DFT results

* NaHoP4O12 (P21/c): r²SCAN hole effective mass perpendicular to the ab plane 3.8 m₀, hole effective mass along b 11 m₀